TiW7 (Im-3m, cubic), v_W^× center, 8c site (0.25, 0.25, 0.25), under W-rich conditions / r2SCAN / defect formation enthalpy ΔHf: 4.0 eV
Al2S4Zn (Fd-3m, cubic), v_Al^× center, Al-rich / r2SCAN / defect formation enthalpy ΔHf: 6.8 eV
Pb4Th5 (P63/mcm, hexagonal), v_Th^× center, 4d (1/3, 2/3, z) with z = 0, Th-rich chemical potentials / r2SCAN / defect formation enthalpy ΔHf: 1.8 eV
Ag4HgGe2S7 (Cc), neutral S vacancy, S-rich / r2SCAN / defect formation enthalpy ΔHf: 1.3 eV
Ti4ZnN2 (Cmcm), neutral Ti vacancy (4-fold site), 42-atom cell, from the pure elements / MACE-MPA-0 (machine-learned potential) / defect formation enthalpy ΔHf: 4.0 eV
CrO7P2 (P21, monoclinic), v_Cr^× center, Cr-rich / r²SCAN+U / defect formation enthalpy ΔHf: 11.9 eV
MgCd5Te6 (P-4m2), neutral Cd vacancy (site 2 of 3), 24-atom cell, from the pure elements / BEEF-vdW / defect formation enthalpy ΔHf: 2.6 eV
AsHfSbZr (P-3m1, trigonal), Sb_i^× center, 32-atom supercell, elemental reference states / SOGGA11 (remark: doubtful: it includes the strain energy of another functional's geometry) / defect formation enthalpy ΔHf: 5.1 eV
La6P2S3Si (C2/m, monoclinic), v_La^× center (next to 2 P, 3 S and 1 Si), 36-atom supercell, elemental reference states / SOGGA (remark: doubtful: it includes the strain energy of another functional's geometry) / defect formation enthalpy ΔHf: 4.6 eV
AsSi2Zr5 (Fmmm, orthorhombic), N_i^× center, 32-atom supercell, elemental reference states / r²SCAN+rVV10 / defect formation enthalpy ΔHf: -2.7 eV
Y3Sc2In2N7 (R3m), neutral In-on-Sc antisite (site 1 of 2), 42-atom cell, from the pure elements / r²SCAN+D3(BJ) / defect formation enthalpy ΔHf: 4.4 eV
AlGa4N4P (Imm2, orthorhombic), N_P^× center, 50-atom supercell, elemental reference states / PET-OMAD-S (machine-learned potential) / defect formation enthalpy ΔHf: -1.2 eV
Sc2Bi3SbTe9 (P1), neutral Te vacancy (site 4 of 9), 30-atom cell, from the pure elements / HSE06+D3(BJ) (remark: doubtful: it includes the strain energy of another functional's geometry) / defect formation enthalpy ΔHf: 2.1 eV
AlLa2Ni8Rh (Cmmm, orthorhombic), v_Ni^× center (next to 1 Al, 3 La, 7 Ni and 1 Rh), 36-atom supercell, elemental reference states / r2SCAN / defect formation enthalpy ΔHf: 0.9 eV
AsGa6N3P2 (Pm, monoclinic), v_N^× center (site 3 of 3), 24-atom supercell, elemental reference states / PET-OMAD-S (machine-learned potential) / defect formation enthalpy ΔHf: 2.0 eV
InTi2W (P4/mmm, tetragonal), v_In^× center, 32-atom supercell, elemental reference states / PET-OMat-S (machine-learned potential) / defect formation enthalpy ΔHf: 2.2 eV
BrH2I3Y2 (P3m1, trigonal), v_H^× center (site 1 of 2), 32-atom supercell, elemental reference states / PET-OMat-S+D3(BJ) (machine-learned potential) / defect formation enthalpy ΔHf: 1.2 eV
high-pressure monoclinic NbS3, v_S^× center, Wyckoff 2e, x = 0.84, y = 0.25, z = 0.93, sulfur-rich growth conditions / r²SCAN+rVV10 / defect formation enthalpy ΔHf: 1.0 eV
O3Pb2Rb2 (I213, cubic), v_Pb^× center, Pb-rich / r2SCAN / defect formation enthalpy ΔHf: 3.8 eV
Sc4CoPd2Zn (R-3m), neutral Sc vacancy (next to 1 Co, 4 Pd, 6 Sc and 3 Zn), 32-atom cell, from the pure elements / r2SCAN / defect formation enthalpy ΔHf: 2.2 eV
Au2Cu3InSn6 (P-3m1, trigonal), v_Cu^× center (next to 2 Au and 6 Sn), 36-atom supercell, elemental reference states / PBEsol / defect formation enthalpy ΔHf: 0.2 eV
In3O2Sr9 (P-3m1, trigonal), In_Sr^× center (12-fold site), 28-atom supercell, elemental reference states / HSE06 (remark: doubtful: it includes the strain energy of another functional's geometry) / defect formation enthalpy ΔHf: 0.8 eV
AlBaFGe (P4/nmm, tetragonal), Cu_i^× center, 32-atom supercell, elemental reference states / r2SCAN / defect formation enthalpy ΔHf: 1.8 eV
Ga2GeS (I-42d, tetragonal), v_S^× center, S-rich / r²SCAN+rVV10 / defect formation enthalpy ΔHf: 3.6 eV